Q: What does r2SCAN meta-GGA give for Zn3Hg3Se5Te (space group P3m1)?
A: The volume of the conventional unit cell is 323.3 Å³ and the number of atoms in the cell is 12.

Q: What does GGA-PBEsol give for Ba$_2$MgS$_3$ (space group Immm, No. 71)?
A: The volume of the conventional unit cell (Z = 2) is 323.0 Å³.